Calculated properties

BiFeO3 (Pcca) | r2SCAN+rVV10 | volume of the unit cell: 280.0 Å³ | number of atoms in the cell: 20
MgScCuSn (F$\bar{4}$3m) | SOGGA11 | cell volume: 329.6 Å³ | number of atoms in the cell: 16